## monoclinic In<sub>5</sub>GaAs<sub>2</sub>Sb<sub>4</sub> [C2, No. 5], +3% biaxial strain in the (001) plane
GGA-PBEsol results
lowest zone-centre optic mode frequency (negative when imaginary): 40.82 cm^-1

## hexagonal Ni<sub>3</sub>AuInBi [P-6m2, No. 187]
PET-OMat-S (machine-learned potential) results
lowest zone-centre optic mode frequency (negative when imaginary): -53.35 cm^-1

## cubic Cr<sub>3</sub>Ge [Pm-3m, No. 221]
GGA-PBEsol results
lowest zone-centre optic mode frequency (negative when imaginary): 77.56 cm^-1

## ZrTaNiSi3 [Amm2, No. 38]
HSE results
lowest zone-centre optic mode frequency (negative when imaginary): 122.5 cm^-1

## orthorhombic CaLaIn<sub>4</sub> [Imm2, No. 44], -1% uniaxial strain along [100]
PET-MAD-S 1.6 (machine-learned potential) results
lowest zone-centre optic mode frequency (negative when imaginary): 57.45 cm^-1

## LuSb2O4Cl [P4/mmm, No. 123]
GGA-PBEsol results
lowest zone-centre optic mode frequency (negative when imaginary): 75.10 cm^-1

## Ti2Nb5 [R-3m]
MACE-MPA-0 (machine-learned potential) results
lowest zone-centre optic mode frequency (negative when imaginary): 89.01 cm^-1

## CdSnSeTe, sheet
GGA-PBEsol results
lowest zone-centre optic mode frequency (negative when imaginary): 12.16 cm^-1

## rhombohedral InAl<sub>3</sub>As<sub>2</sub>Sb<sub>2</sub> [R3m, No. 160]
r²SCAN results
lowest zone-centre optic mode frequency (negative when imaginary): 41.07 cm^-1

## rhombohedral ZnInAsSe [R3m, No. 160]
PET-OMat-S (machine-learned potential) results
lowest zone-centre optic mode frequency (negative when imaginary): 44.47 cm^-1

## TiNbRu2 [P4/mmm]
HSE results
lowest zone-centre optic mode frequency (negative when imaginary): 121.2 cm^-1

## orthorhombic ScInS<sub>3</sub> [Cmc2<sub>1</sub>, No. 36]
r²SCAN+D3(BJ) results
lowest zone-centre optic mode frequency (negative when imaginary): 46.14 cm^-1